First-principles data

C$_{10}$H$_{10}$F$_{4}$N$_{3}$NbO [Cc] by r²SCAN+rVV10 → Nb 4d PDOS per atom integrated over occupied states 2.3, band center ε_4d − E$_{VBM}$ of occupied Nb states -5.19 eV, C 2p PDOS per atom integrated over occupied states 2.7, band center ε_2p − E$_{VBM}$ of occupied C states -5.18 eV, O 2p PDOS per atom integrated over occupied states 4.8, band center ε_2p − E$_{VBM}$ of occupied O states -2.97 eV
LaRuRh$_{2}$B [P4/mmm] by r2SCAN → Rh 4d PDOS per atom integrated over occupied states 8.2, occupied Rh 4d band center relative to the Fermi level -2.53 eV, B 2p PDOS per atom integrated over occupied states 2.4, occupied B 2p band center relative to the Fermi level -4.00 eV
Ba2GaSn2 [Amm2] by r2SCAN → main component V$_{zz}$ of the EFG tensor at Ga -4.68 ×10²¹ V/m², EFG asymmetry parameter η at the Ga site 0.77, modulus of the gallium nuclear quadrupole coupling e²Qq/h 19.4 MHz, frequency of the uppermost Ga NQR line 10.6 MHz
Ba2Ge4Te3Se7 [R32], temperature: 300 by Boltzmann equation in r²SCAN+rVV10 → mean phonon thermal conductivity κ$_{ph}$ at 300 K calculated using r2SCAN with van der Waals corrections 0.23 W m⁻¹ K⁻¹, 300 K lattice thermal conductivity (LTC) in the lowest-κ direction from r2SCAN Boltzmann transport calculations 0.22 W m⁻¹ K⁻¹, highest-to-lowest directional ratio of lattice thermal conductivity κ$_{l}$ at 300 K obtained by solving the BTE with r2SCAN force constants 1.08, average phonon broadening relative to mode frequency at 300 K from the BTE with the r2SCAN functional 6.46 %, proportion of κ$_{L}$ due to wave-like phonon tunnelling at 300 K (Boltzmann equation, r2SCAN) 59.61 %
La$_{3}$GaCrS$_{7}$ [P6$_{3}$] by r2SCAN → main component V$_{zz}$ of the EFG tensor at La 11.2 ×10²¹ V/m², EFG asymmetry parameter η at the La site 0.77, modulus of the lanthanum nuclear quadrupole coupling e²Qq/h 56.0 MHz, frequency of the uppermost La NQR line 11.3 MHz, main component V$_{zz}$ of the EFG tensor at Ga -1.33 ×10²¹ V/m², EFG asymmetry parameter η at the Ga site 0.00
CaNiGeH [P4/nmm] by r2SCAN → modulus of rigidity 36.0 GPa, tensile modulus 89.5 GPa, Poisson coefficient 0.24, ρ 4.67 g/cc, incompressibility K 56.6 GPa, universal anisotropy index A^U 0.72
Ga2(HPO3)3·4H2O [P21] by r²SCAN shifted to the HSE06 gap → n(589 nm) at 48° from c 1.56, refractive index at 589 nm in a direction 27° from the a axis 1.57, n (E ∥ b, λ = 589 nm) 1.57
orthorhombic ErH2(BH4) [Pban] by HSE06+D3 → ρ 4.68 g/cc